* Sc2SrS4 (Pnma): r²SCAN bulk over shear modulus 1.75, longitudinal sound speed 6.30 km/s, transverse sound speed 3.59 km/s, mean sound speed 3.99 km/s, Debye temperature 426 K, minimum lattice thermal conductivity 0.96 W/(m K)
* Pm-3n Nb3Ge(111) on P-3m1 ZrS2(0001): r²SCAN+rVV10 with HSE06 band edges (remark: this method failed a lab check: a barrier's change between two metals on one substrate) electron barrier 0.24 eV, hole barrier 1.43 eV